Computed values

compound; symmetry; case; method; result
Li2Mn5O10; P-1; -; r2SCAN+U shifted to the HSE06 gap; "computed onset above band gap 0.09 eV; onset of direct absorption at 10 per μm 2.11 eV; efficiency of an ideal solar cell 0.5 μm thick by direct absorption 20.3 %"
osarsite (OsAsS); -; (0 0 1) face; r2SCAN+rVV10; surface energy 1.73 J/m²
Bi2MnSe4; C2/m; -; r2SCAN+rVV10; sizes of spin moments (with spin-orbit coupling, Mn) 4.34 μB
ordered Hf0.5Zr0.25Ti0.25N; #12; [100] axis strained uniaxially by +2%; MACE-MPA-0 (machine-learned potential); "energy relative to the unstrained cell 4.292 meV/atom; uniaxial stress, positive in tension 6.068 GPa"